{"formula": "rhombohedral Al2InSc4N7", "sg": "R-3m, No. 166", "xc": "SevenNet-0+D3(BJ) (machine-learned potential)", "cell volume (hexagonal axes, Z = 3) [Å³]": 440.6}
{"formula": "rhombohedral Na6Cd2O8", "sg": "R3m, No. 160", "xc": "r2SCAN+rVV10", "unit cell volume (hexagonal axes) [Å³]": 590.4, "number of formula units Z": 3}
{"formula": "TaIrSi", "sg": "Pnma", "xc": "DFT-PBEsol", "volume of the conventional unit cell [Å³]": 174.8, "number of formula units Z": 4}
{"formula": "monoclinic SnAl2Se2S2", "sg": "C2/c, No. 15", "xc": "DFT-PBEsol", "conventional cell volume [Å³]": 659.1, "number of atoms in the cell": 28}
{"formula": "monoclinic ordered CuCNSe0.75S0.25", "sg": "Cm, No. 8", "xc": "DFT-PBEsol", "cell volume [Å³]": 590.1, "number of atoms in the cell": 32}
{"formula": "trigonal NaKFrSb", "sg": "P-3m1, No. 164", "xc": "r2SCAN+rVV10", "volume of the unit cell (Z = 2) [Å³]": 336.6}
{"formula": "rhombohedral zinc silicon nitride", "sg": "R3m, No. 160", "xc": "CHGNet 0.3.0+D3(BJ) (machine-learned potential)", "volume of the unit cell (hexagonal axes) [Å³]": 125.9, "number of atoms in the cell": 12}
{"formula": "orthorhombic CuLiCO3", "sg": "Ibca, No. 73", "xc": "DFT-r2SCAN", "unit cell volume (Z = 8) [Å³]": 508.8}